## TlBa2RbI6 (space group R3)
PET-OMAD-S+D3(BJ) (machine-learned potential) results
remark: doubtful: it relaxed to a cell whose proportions differ from the given one's by over 8%
unit-cell volume (hexagonal axes): 1410 Å³
number of atoms in the cell: 30

## Cr5CuSe8 (space group F-43m)
PBEsol results
unit-cell volume: 1102 Å³
number of formula units Z: 4
volume per atom: 19.68 Å³

## Zr3N (space group P6322)
PBEsol results
unit-cell volume: 141.9 Å³
number of atoms in the cell: 8

## Pd2Ge (space group P4/nmm)
PBEsol results
unit-cell volume (6 atoms): 90.88 Å³
volume per atom: 15.15 Å³

## Nb3AsP2 (space group C2)
PET-OMAD-S (machine-learned potential) results
unit-cell volume (Z = 4): 386.8 Å³
volume per atom: 16.12 Å³

## full-Heusler Pd2MgSb
PET-OMAD-S (machine-learned potential) results
unit-cell volume: 268.8 Å³
number of atoms in the cell: 16
volume per atom: 16.80 Å³

## Zr3NiO (space group Cmcm)
PBEsol results
unit-cell volume (20 atoms): 312.5 Å³

## MoB2O6 (space group Pnma)
r2SCAN results
unit-cell volume: 448.9 Å³
number of formula units Z: 4
volume per atom: 12.47 Å³

## Cr2SbBi (space group P-6m2)
PET-OMat-S (machine-learned potential) results
unit-cell volume (4 atoms): 87.03 Å³
volume per atom: 21.76 Å³

## In5Co4Fe (space group P4/mmm)
r2SCAN results
unit-cell volume: 154.7 Å³
number of formula units Z: 1
volume per atom: 15.47 Å³

## B1 LaS
MACE-MPA-0 (machine-learned potential) results
unit-cell volume (8 atoms): 203.1 Å³

## CrK2O4 (space group Pnma)
optB86b-vdW results
unit-cell volume: 460.0 Å³
number of formula units Z: 4

## Cs3As (space group P63cm)
PBE0 results
unit-cell volume (Z = 6): 1170 Å³

## SrFe2HfO6 (space group R32)
PET-OMat-S (machine-learned potential) results
unit-cell volume (hexagonal axes, 30 atoms): 355.2 Å³

## SnAuPd2 (space group Pmmm)
PBEsol results
unit-cell volume (Z = 4): 263.8 Å³

## BiInLi2Br6 (space group R-3)
PBEsol results
unit-cell volume (hexagonal axes, 30 atoms): 955.7 Å³